Within r2SCAN, AlPtLa4 (space group P21/m) is found to have an electron occupation of the 5d subshell per lanthanum atom of 2.3, a barycentre of the filled part of the La 5d band referenced to the Fermi energy of -1.58 eV, an electron occupation of the 4f subshell per lanthanum atom of 0.2, a barycentre of the filled part of the La 4f band referenced to the Fermi energy of -1.42 eV, an electron occupation of the 5d subshell per platinum atom of 8.9 and a barycentre of the filled part of the Pt 5d band referenced to the Fermi energy of -3.48 eV.
Within r2SCAN+rVV10 with HSE06 band edges, Li2S(110) on top of GaP(110) is found to have a ΔEv (Li2S relative to GaP) of -1.71 eV and a ΔEc (Li2S relative to GaP) of 0.407 eV.